Compound; Space group; System; Functional; Remark; Result
RbMgN3O6; R3; on the lattice of CsMgN3O6; PBEsol; -; total (electronic + ionic) dielectric constant 8
InCrF4; C2/m, monoclinic; -; r2SCAN+U+rVV10; -; mean atomic spin moment of chromium including its induced spin density 3 μ_B
(110) beta-PbO2 surface; P42/mnm, tetragonal; terminated by O over Pb2O2; r2SCAN; -; mean of the two principal surface stresses (tension positive) 1.0 N/m
LaRh2Sn4; Pnma, orthorhombic; -; r2SCAN; -; "elastic stiffness C11 149 GPa; elastic stiffness C12 68.0 GPa; elastic stiffness C13 58.2 GPa; elastic stiffness C22 183 GPa; elastic stiffness C23 93.2 GPa; elastic stiffness C33 143 GPa"
Na5Eu4Si4O16F; I-4; -; r2SCAN shifted to the HSE06 gap; -; "n(0) 1.72; electronic contribution to the dielectric constant 2.96; real part of the complex refractive index at 589 nm 1.76; long-wavelength birefringence 0.012; Δn(589 nm) 0.020; constringence 21"
HgH2F5; P1; -; r2SCAN+rVV10 shifted to the HSE06 gap; -; "calculated blueshift of the absorption onset from the bandgap 0.06 eV; direct absorption onset at α = 10 μm⁻¹ 2.33 eV; coefficient of direct absorption for 589 nm light 0.00 per μm; theoretical maximum power conversion efficiency of a 0.5 μm thick solar cell from direct absorption 6.2 %"
CrH3; Pm-3m; -; r2SCAN; -; "elastic modulus C12 40.57 GPa; elastic modulus C44 108.7 GPa; maximum atom-resolved spin moment 2.878 μ_B; Voigt-Reuss-Hill Poisson ratio ν_VRH 0.161; isotropic aggregate VP 8.481 km/s; transverse sound velocity vt of the polycrystalline aggregate 5.391 km/s"
Hf4CoCu; P4/mmm; -; r2SCAN; -; "magnitude of the Co spin magnetic moment with spin-orbit coupling 1.45 μ_B; spin contribution to the total magnetic moment with SOC 1.14 μB per formula unit"
C7H5NO5Sr; P-1, triclinic; conduction-band electrons; r2SCAN+SOC; The electrons are so heavy that they may hop rather than move in bands, which the calculation assumes; "thermopower at 600 K for a doping level of 1e+18 cm⁻³ -767 uV/K; thermopower at 600 K for a doping level of 1e+19 cm⁻³ -569 uV/K; thermopower at 600 K for a doping level of 1e+20 cm⁻³ -370 uV/K; thermopower at 600 K for a doping level of 1e+21 cm⁻³ -168 uV/K"
YbCu2Mo3O12; P21/m, monoclinic; -; r2SCAN+U; -; "nearest-neighbour Mo–O distance 1.74 Å; nearest-neighbour Cu–O distance 1.95 Å; nearest-neighbour Yb–O distance 2.22 Å"
Pb4Cd2S3Se3; C2/m; +0.75% uniaxial strain along [010]; r2SCAN; -; V/N 26 Å³/atom
MgLaZnIn2; I4mm, tetragonal; -; PBEsol; -; "resistivity–mean free path product in the basal plane 19.70 10⁻¹⁶ Ω m²; bulk resistivity × MFP, c direction 45.33 10⁻¹⁶ Ω m²; Voigt-Reuss-Hill Poisson ratio ν_VRH 0.259; isotropic aggregate VP 3.932 km/s; transverse sound velocity vt of the polycrystalline aggregate 2.242 km/s; θD from the mean sound velocity 258.6 K"